Computed values

| Crystal | Space group | System | Method | Result |
|---|---|---|---|---|
| (101)-oriented tetragonal CuInSnSe4 surface | #82 | top layer a half layer of Se, then Cu and, on the other side, top layer a half layer of Se, then Se and In | r2SCAN+rVV10 | mean surface energy γ 0.65 J m⁻²; azimuthally averaged mean surface stress (tensile > 0) 0.3 N/m |
| (111)-oriented cubic Mg3Ta2Al18 surface | #227 | top layer Mg, then 3 Al and, on the other side, top layer 3 Al, then 3 Al and 6 Al | r²SCAN | mean surface energy γ 1.15 J m⁻²; azimuthally averaged mean surface stress (tensile > 0) 2.1 N/m |
| (110)-oriented tetragonal Er5Au2Bi surface | #140 | top layer a half layer of Er, then Er2Bi2 and, on the other side, top layer a half layer of Er, then Au | r²SCAN | mean surface energy γ 1.21 J m⁻²; azimuthally averaged mean surface stress (tensile > 0) 0.9 N/m |
| (100)-oriented monoclinic BaNi2S4 surface | #11 | top layer Ba, then 2 S and, on the other side, top layer S, then S and 2 Ni | r²SCAN | mean surface energy γ 0.67 J m⁻²; offset of occupied surface levels above the VB edge 0.21 eV; energy of the lowest unoccupied surface state below the CBM 0.14 eV; azimuthally averaged mean surface stress (tensile > 0) 0.4 N/m |
| (100)-oriented tetragonal Fe3Ir surface | #123 | top layer 2 Fe, then FeIr and, on the other side, top layer FeIr, then 2 Fe | r²SCAN | mean surface energy γ 2.53 J m⁻²; azimuthally averaged mean surface stress (tensile > 0) 2.5 N/m |
| (100)-oriented orthorhombic V12CrSi3 surface | #47 | top layer a half layer of V, then V4CrSi and, on the other side, top layer a half layer of V, then V4Si2 | r²SCAN | mean surface energy γ 2.58 J m⁻²; azimuthally averaged mean surface stress (tensile > 0) 2.0 N/m |
| (100)-oriented cubic Nb6MnRh surface | #200 | top layer Nb2Mn, then Nb and, on the other side, top layer Nb, then Nb2Rh | r²SCAN | mean surface energy γ 2.55 J m⁻²; azimuthally averaged mean surface stress (tensile > 0) 2.7 N/m |
| (001)-oriented tetragonal TiCrAl6 surface | #123 | top layer 2 Al, then CrAl and, on the other side, top layer TiAl, then 2 Al | r²SCAN | mean surface energy γ 1.95 J m⁻²; azimuthally averaged mean surface stress (tensile > 0) -0.1 N/m |